{"compound": "hexagonal ThAl3", "space_group": "P63/mmc, #194", "method": "PBEsol", "conventional cell volume [Å³]": 166.2, "number of formula units Z": 2}